Task: estimate the r2SCAN meta-GGA result for Ba2 La1 Nb1 O6 [#87] (remark: has imaginary modes).
Answer: softest phonon mode frequency (negative if unstable) -44 cm-1 and frequency of the highest phonon mode 768 cm-1

Q: What does r2SCAN meta-GGA give for Ba3BiO6 [P21/c] (remark: has imaginary modes)?
A: The softest phonon mode frequency (negative if unstable) is -24 cm-1.

Task: estimate the r2SCAN meta-GGA result for Cu1 F1 Sr1 Te1 [#129] (remark: has imaginary modes).
Answer: softest phonon mode frequency (negative if unstable) -30 cm-1, frequency of the highest phonon mode 353 cm-1 and maximum longitudinal phonon frequency at the Gamma point 353 cm-1

Task: estimate the r²SCAN+rVV10 result for Cu1 In1 La2 Se4 [#63] (remark: has imaginary modes).
Answer: softest phonon mode frequency (negative if unstable) -18 cm-1, frequency of the highest phonon mode 216 cm-1 and maximum longitudinal phonon frequency at the Gamma point 216 cm-1

Q: What does r2SCAN meta-GGA give for Ag1 O8 Se2 Y1 [#148] (remark: has imaginary modes)?
A: The softest phonon mode frequency (negative if unstable) is -43 cm-1, the frequency of the highest phonon mode is 970 cm-1 and the maximum longitudinal phonon frequency at the Gamma point is 970 cm-1.

Q: What does r²SCAN+U give for F6 Ge1 Mn1 [#225] (remark: has imaginary modes)?
A: The softest phonon mode frequency (negative if unstable) is -56 cm-1, the frequency of the highest phonon mode is 694 cm-1 and the maximum longitudinal phonon frequency at the Gamma point is 690 cm-1.

Q: What does r2SCAN meta-GGA give for Ba8Bi4Zr3O24 [I4/mmm] (remark: has imaginary modes)?
A: The softest phonon mode frequency (negative if unstable) is -60 cm-1 and the frequency of the highest phonon mode is 773 cm-1.

Q: What does r2SCAN meta-GGA give for SrLa3MgAlO8 [Amm2] (remark: has imaginary modes)?
A: The softest phonon mode frequency (negative if unstable) is -24 cm-1, the frequency of the highest phonon mode is 763 cm-1 and the maximum longitudinal phonon frequency at the Gamma point is 751 cm-1.

Q: What does r2SCAN meta-GGA give for BaGa2GeO6 [C2/c] (remark: has imaginary modes)?
A: The softest phonon mode frequency (negative if unstable) is -29 cm-1, the frequency of the highest phonon mode is 917 cm-1 and the maximum longitudinal phonon frequency at the Gamma point is 917 cm-1.

Task: estimate the r²SCAN+rVV10 result for Ag1 Bi4 S7 [#8] (remark: has imaginary modes).
Answer: softest phonon mode frequency (negative if unstable) -14 cm-1 and frequency of the highest phonon mode 298 cm-1

Q: What does r2SCAN meta-GGA give for Ag1 S4 Sb1 Sc1 [#74] (remark: has imaginary modes)?
A: The softest phonon mode frequency (negative if unstable) is -175 cm-1 and the frequency of the highest phonon mode is 348 cm-1.

Task: estimate the r²SCAN+rVV10 result for Bi1 In1 Se2 [#12] (remark: has imaginary modes).
Answer: softest phonon mode frequency (negative if unstable) -17 cm-1

Task: estimate the r2SCAN meta-GGA result for Ag2 Bi1 Cu1 F8 [#2] (remark: has imaginary modes).
Answer: softest phonon mode frequency (negative if unstable) -45 cm-1

Q: What does r2SCAN meta-GGA give for Ba2 Cu2 O6 Pt1 [#166] (remark: has imaginary modes)?
A: The softest phonon mode frequency (negative if unstable) is -170 cm-1.

Task: estimate the r²SCAN+rVV10 result for C$_3$HO$_6$Tb [#62] (remark: has imaginary modes).
Answer: softest phonon mode frequency (negative if unstable) -40 cm-1 and frequency of the highest phonon mode 3146 cm-1

In the lab, Ga1 Sb1 (F-43m) shows a zone-centre LO phonon of 7.3 THz.
Task: estimate the r²SCAN+rVV10 result for Ga1 Sb1 [#136] (remark: has imaginary modes).
Answer: softest phonon mode frequency (negative if unstable) -13 cm-1, frequency of the highest phonon mode 243 cm-1 and maximum longitudinal phonon frequency at the Gamma point 243 cm-1